First-principles data

When cesium heptafluorotungstate(VI) (CsWF7) (Pa-3) is calculated with r2SCAN, the isochoric heat capacity (50 K) is 70.2 J/(mol K), the isochoric heat capacity (100 K) is 100.8 J/(mol K), the isochoric heat capacity (200 K) is 152.1 J/(mol K), the isochoric heat capacity (298 K) is 180.9 J/(mol K), the isochoric heat capacity (600 K) is 211.5 J/(mol K) and the isochoric heat capacity (1000 K) is 219.6 J/(mol K).